DFT results

DFT (r2SCAN) gives Ni5 Pt6 Sn1 (Immm) a log moment slope with log volume of 1.44 and a hydrostatic bulk modulus of 209 GPa. DFT (r2SCAN) gives Cr1 N3 Zn2 (Cmc2$_1$) a log moment slope with log volume of 0.77 and a hydrostatic bulk modulus of 172 GPa.